Computed values

[HSE12] KLi2SbSe4 [I-42m], (100) surface, 3.5 Å film: CBM depth below vacuum = 3.40 eV
[HSE06] monoclinic Pb2NbO2(SeO3)2Cl(001) [P2_1, No. 4], Cl-terminated, with Pb and O beneath, from the bulk band edges: CBM depth below vacuum = 4.03 eV
[r2SCAN+U] triclinic AlTiW2O8(100) [P-1, No. 2], terminated by 3 O, with O beneath, from the bulk band edges: CBM depth below vacuum = 4.05 eV
[GGA-PBEsol] KZnP, thin (11-20)-oriented layer, about 10 Å thick (on the ordered crystal's own axes), with Na for the outermost K: CBM depth below vacuum = 2.63 eV
[r2SCAN+U] MnAlCrO4 spinel(001) [Imma, No. 74], terminated by half a plane of Mn, with 2 O and 2 Al beneath, from the bulk band edges: CBM depth below vacuum = 2.65 eV
[HSE06] cubic Be2C(331) [Fm-3m, No. 225], Be-terminated, with C beneath, from the bulk band edges: CBM depth below vacuum = 2.69 eV
[r2SCAN+rVV10] monoclinic Sr3Al2Bi4(110) [C2/c, No. 15], terminated by half a plane of Sr, with Bi beneath, from the bulk band edges: CBM depth below vacuum = 2.44 eV
[HSE06] hexagonal BeO(10-11) [P6_3/m, No. 176], BeO-terminated, with BeO and BeO beneath, from the bulk band edges: CBM depth below vacuum = 0.19 eV [measured: BeO (P63mc): surface electron affinity 1.5 eV]
[HSE06] trigonal Cu2GaAlO4(10-10) [P-3m1, No. 164], CuO2-terminated, with GaAl beneath, from the bulk band edges: CBM depth below vacuum = 3.10 eV
[sX-LDA] rhombohedral Bi2S2Te [R3m, No. 160], ultrathin sheet, 2 layers (remark: doubtful): CBM depth below vacuum = 6.18 eV
[r2SCAN+U] SrMnF6 [R-3m], (11-20) surface, ending in 2 F over SrMnF2, from the bulk band edges: CBM depth below vacuum = 6.04 eV
[HSE06] tetragonal ordered Ge0.5Si0.5S2(110) [I-4, No. 82], S-terminated, with SiS2 beneath, from the bulk band edges: CBM depth below vacuum = 3.99 eV
[r²SCAN] monoclinic BaSI(010) [C2/m, No. 12], 12.7 Å film: CBM depth below vacuum = 2.78 eV
[r2SCAN+rVV10] triclinic CuSb2F12(001) [P-1, No. 2], F-terminated, with F and SbF beneath, from the bulk band edges: CBM depth below vacuum = 8.14 eV
[HSE06] tetragonal CdZn2O3(100) [I-4m2, No. 119], 6.6 Å film: CBM depth below vacuum = 4.26 eV
[r²SCAN] tetragonal TmPO4(100) [I4_1/amd, No. 141], O-terminated, with TmPO2 beneath, from the bulk band edges (remark: 4f levels left out): CBM depth below vacuum = 1.13 eV
[HSE06] orthorhombic CaO2(100) [Pna2_1, No. 33], O-terminated, with Ca beneath, from the bulk band edges: CBM depth below vacuum = -0.47 eV
[r²SCAN] half-Heusler HfIrSb(331), Sb-terminated, with Ir beneath, from the bulk band edges: CBM depth below vacuum = 3.29 eV
[HSE06] monoclinic PdSe2O5(310) [C2/c, No. 15], terminated by Se (out of SeO2), with 2 O, O, 2 O (out of SeO2) and Pd2Se2 beneath, from the bulk band edges: CBM depth below vacuum = 3.53 eV
[r2SCAN+U] Cs2NaCoF6 [C2/m], (11-1) surface, ending in Cs over F, from the bulk band edges: CBM depth below vacuum = 3.87 eV
[r2SCAN+U] cubic TiVF6(100) [Fm-3m, No. 225], F-terminated, with TiVF4 beneath, from the bulk band edges: CBM depth below vacuum = 4.72 eV
[HSE06] monoclinic K3BS3(10-1) [P2_1/c, No. 14], K-terminated, with KS beneath, from the bulk band edges: CBM depth below vacuum = 0.11 eV
[HSE06] CeTeCl, (001) film, about 8 Å thick (remark: doubtful): CBM depth below vacuum = 4.59 eV
[HSE06] orthorhombic BaCuScS3(100) [Cmcm, No. 63], BaCuScS3-terminated, with BaCuScS3 beneath, from the bulk band edges: CBM depth below vacuum = 2.75 eV
[HSE06@PBE] GeBiSbSe4, sheet: CBM depth below vacuum = 4.62 eV
[HSE06] SrTeO3·H2O [P21/c], (010) surface, ending in O over Te, from the bulk band edges: CBM depth below vacuum = 2.03 eV
[mTASK] Rb2OsCl4Br2 [I4/mmm], (101) surface, 11.6 Å film: CBM depth below vacuum = 4.39 eV
[GGA-PBEsol] Rb2NiBr4Cl2 [I4/mmm], (101) surface, 5.8 Å film: CBM depth below vacuum = 5.51 eV
[r²SCAN] orthorhombic ZnGeN2(100), ZnGeN2-terminated, with ZnGeN2 beneath, from the bulk band edges: CBM depth below vacuum = 3.84 eV
[r²SCAN] monoclinic GaAl2As3(010) [Cc, No. 9], GaAlAs2-terminated, with Al2As2 beneath, from the bulk band edges: CBM depth below vacuum = 3.68 eV
[r2SCAN+rVV10] orthorhombic ordered Mg0.25Cd0.75Te(010) [Amm2, No. 38], terminated by half a plane of Cd2Te2, with MgCdTe2 beneath, from the bulk band edges: CBM depth below vacuum = 4.25 eV
[HSE06] monoclinic La2GaN3(10-1) [C2/c, No. 15], LaGa-terminated, with LaN2 beneath, from the bulk band edges: CBM depth below vacuum = 1.05 eV